{"formula": "cerium rhodium antimonide CeRh6Sb", "sg": "Fm-3m", "xc": "DFT-PBEsol", "base-10 logarithm of the Kondo temperature in K": 4.3, "probability of the Ce 4f⁰ configuration (Kondo model) [%]": 47, "mean 4f hybridization function Δ(E) between EF − 3 eV and EF [meV]": 542}
{"formula": "Sc2NH2", "sg": "P-3m1", "xc": "DFT-r2SCAN", "calculated E_gap [eV]": 0.00}
{"formula": "bismuth titanium sulfide BiTiS2", "sg": "R-3m", "xc": "DFT-r2SCAN", "net spin moment [Bohr magnetons per atom]": 0.00}
{"formula": "Na-Li-Ag-Bi compound Na4LiAgBi2", "sg": "P-6m2", "xc": "DFT-r2SCAN", "crystallographic density Dx [g/cc]": 4.79, "E_hull (compound itself excluded from the hull) [meV per atom]": 14, "cohesion energy [eV per atom]": 2.11, "density of states at the Fermi energy [per eV per atom]": 0.01}
{"formula": "YRu2Si2", "sg": "I4/mmm", "xc": "DFT-PBE", "cell volume per atom [Å³/atom]": 16.7}
{"formula": "lithium neodymium antimonide LiNdSb2", "sg": "P4/nmm", "xc": "r²SCAN+rVV10", "remark": "4f moments left out", "net spin moment [Bohr magnetons per atom]": 0.00}
{"formula": "Pt-Al compound Pt2Al3", "sg": "P-3m1", "case": "(0001) in-plane biaxial strain of +1.5%", "xc": "DFT-PBEsol", "phonon-limited in-plane resistivity ρab at room temperature [μΩ-cm]": 5.693, "300 K lattice-scattering resistivity along c [μΩ-cm]": 9.728, "λe-ph": 0.176, "electron mean free path at room temperature [nm]": 27.17}
{"formula": "Ti2RuIr", "sg": "Fm-3m", "xc": "DFT-PBEsol", "E_f [eV per atom]": -0.78}